With HSE06 + spin-orbit coupling, we obtain for free carriers (electrons) in RhGaF6 (space group R-3, No. 148) a (S²σ/τ)_max at T = 300 K of 18 ×10¹⁰ W/(m K² s), a (S²σ/τ)_max at T = 600 K of 36 ×10¹⁰ W/(m K² s) and a (S²σ/τ)_max at T = 900 K of 43 ×10¹⁰ W/(m K² s).
With r²SCAN + spin-orbit coupling, we obtain for free carriers (electrons) in MgLi2Br4 (space group Cmmm, No. 65) a highest power factor normalised by the relaxation time at 900 K with a Seebeck coefficient of magnitude no less than 100 microvolts per K of 12 ×10¹⁰ W/(m K² s).
With r²SCAN + spin-orbit coupling, we obtain for free carriers (electrons) in Zn3MgSe4 (space group I-42m, No. 121) a (S²σ/τ)_max at T = 300 K of 1.6 ×10¹⁰ W/(m K² s), a (S²σ/τ)_max at T = 600 K of 4.3 ×10¹⁰ W/(m K² s) and a (S²σ/τ)_max at T = 900 K of 7.6 ×10¹⁰ W/(m K² s).
With HSE06 + spin-orbit coupling, we obtain for electrons in Ag2CdSiSeS3 (space group Cm) a (S²σ/τ)_max at T = 300 K of 1.8 ×10¹⁰ W/(m K² s), a (S²σ/τ)_max at T = 600 K of 5.1 ×10¹⁰ W/(m K² s) and a (S²σ/τ)_max at T = 900 K of 9.0 ×10¹⁰ W/(m K² s).
With r²SCAN + spin-orbit coupling, we obtain for p-type transport in Se2S (space group C2, No. 5) a (S²σ/τ)_max at T = 300 K of 26 ×10¹⁰ W/(m K² s), a (S²σ/τ)_max at T = 600 K of 53 ×10¹⁰ W/(m K² s) and a (S²σ/τ)_max at T = 900 K of 75 ×10¹⁰ W/(m K² s).
With HSE06 + spin-orbit coupling, we obtain for free carriers (electrons) in TaLiO2 (space group P63/mmc, No. 194) a (S²σ/τ)_max at T = 300 K of 12 ×10¹⁰ W/(m K² s), a (S²σ/τ)_max at T = 600 K of 29 ×10¹⁰ W/(m K² s) and a (S²σ/τ)_max at T = 900 K of 45 ×10¹⁰ W/(m K² s).
With r²SCAN + spin-orbit coupling, we obtain for electrons in LaCuOSe (space group P4/nmm) a highest power factor normalised by the relaxation time at 600 K with a Seebeck coefficient of magnitude no less than 100 microvolts per K of 12 ×10¹⁰ W/(m K² s).
With r²SCAN + spin-orbit coupling, we obtain for free carriers (electrons) in IrAgS2 (space group P21/m, No. 11) (remark: The undoped crystal's own electrons and holes change the coefficient by 10 μV/K or more up to 10¹⁸ per cm³ at 900 K, and the second set's often at heavier doping and lower temperature too. Those values hang on the gap, and on giving electrons and holes the same relaxation time. r2SCAN usually makes a gap too narrow. HSE06 gives these bands a gap of 1.82 eV) a (S²σ/τ)_max at T = 300 K of 16 ×10¹⁰ W/(m K² s), a (S²σ/τ)_max at T = 600 K of 42 ×10¹⁰ W/(m K² s) and a (S²σ/τ)_max at T = 900 K of 74 ×10¹⁰ W/(m K² s).